r2SCAN predicts that lutetium orthotantalate (Cmc21, orthorhombic) has a unit cell volume (Z = 4) of 312.0 Å³.